First-principles data

[r²SCAN] cubic Bi4ScLu3 [Pm-3m]: density = 9.99 g/cm³, energy above competing phases = 8 meV/atom, cohesive energy = 4.15 eV/atom, states at Fermi level = 0.12 per eV per atom
[GGA-PBEsol] rhombohedral RhThH6 [R-3m]: density = 8.59 g/cm³, states at Fermi level = 0.23 per eV per atom
[r²SCAN] rhombohedral BiNaS2 [R-3m]: density = 5.15 g/cm³, energy above competing phases = -95 meV/atom, cohesive energy = 3.20 eV/atom
[r²SCAN+U] triclinic Mn2Co3Na4O10 [P-1]: density = 4.65 g/cm³, energy above competing phases = 35 meV/atom
[r²SCAN+D4] rhombohedral Bi2Se3 [R-3m]: density = 7.41 g/cm³, energy above competing phases = -73 meV/atom; vs observed: density = 7.68 g/cm³ (paraguanajuatite, single crystal)
[r²SCAN+D4] monoclinic NbTaNF7 [P21]: density = 3.98 g/cm³, energy above competing phases = 52 meV/atom
[r²SCAN+rVV10] Li2ZrN2 [P-3m1]: density = 4.40 g/cm³, energy above competing phases = -116 meV/atom, cohesive energy = 5.12 eV/atom
[GGA-PBE] cubic Mg3Tb3La2 [Pn-3m]: density = 5.66 g/cm³, states at Fermi level = 1.66 per eV per atom
[r²SCAN+D4] monoclinic BiLuO2Se [P21/m]: density = 8.87 g/cm³, energy above competing phases = 119 meV/atom
[r²SCAN+rVV10] rhombohedral ScYK2Se4 [R-3m]: density = 4.04 g/cm³, energy above competing phases = 10 meV/atom, cohesive energy = 4.62 eV/atom
[r²SCAN] trigonal Al6Cu3Ni2 [P-3m1]: density = 5.38 g/cm³, energy above competing phases = 20 meV/atom, cohesive energy = 4.27 eV/atom, states at Fermi level = 0.27 per eV per atom
[r²SCAN] ThGe [Cmcm]: density = 9.70 g/cm³, cohesive energy = 5.71 eV/atom, states at Fermi level = 0.395 per eV per atom; vs observed: ThGe (NaCl type, Fm-3m): density = 9.17 g/cm³ (X-ray)
[r²SCAN+rVV10] GdWO3N [Cc]: density = 8.74 g/cm³, energy above competing phases = 45 meV/atom, cohesive energy = 6.90 eV/atom
[r²SCAN+rVV10] tetragonal CrBaO3 [P4/mmm]: density = 6.63 g/cm³, cohesive energy = 5.57 eV/atom
[r²SCAN+U] triclinic V2O3F3 [P1]: density = 2.72 g/cm³, energy above competing phases = 17 meV/atom
[GGA-PBE] V2Si2B2O8(BO3) [R32]: density = 3.45 g/cm³, energy above competing phases = 90 meV/atom, cohesive energy = 6.42 eV/atom, states at Fermi level = 0.18 per eV per atom
[r²SCAN] tetragonal YBC4 [I41/amd]: density = 4.09 g/cm³, energy above competing phases = 312 meV/atom, cohesive energy = 6.81 eV/atom, states at Fermi level = 0.22 per eV per atom
[r²SCAN+rVV10] SnGeP2Se6 [P1]: density = 4.66 g/cm³, energy above competing phases = 36 meV/atom, cohesive energy = 3.31 eV/atom
[r²SCAN+U] hexagonal Ni3Li2F8 [P63mc]: density = 4.03 g/cm³, energy above competing phases = 36 meV/atom
[GGA-PBE] monoclinic VBaRbS4 [P21/m]: density = 3.08 g/cm³, cohesive energy = 4.31 eV/atom
[r²SCAN+U] triclinic Nb2Fe5O12 [P1]: density = 5.14 g/cm³
[r²SCAN+rVV10] monoclinic Be2KCsO3 [C2/m]: density = 3.45 g/cm³, energy above competing phases = 38 meV/atom, cohesive energy = 4.88 eV/atom
[r²SCAN] rock-salt CsCl [Fm-3m]: density = 3.25 g/cm³, cohesive energy = 3.23 eV/atom; vs observed: density = 3.23 g/cm³ (halite type, high-temperature phase); CsCl (Pm-3m): cohesive energy = 3.23 eV per atom
[optB86b-vdW] orthorhombic InOCl [Pmmn]: density = 4.66 g/cm³, energy above competing phases = -4 meV/atom; vs observed: density = 4.64 g/cm³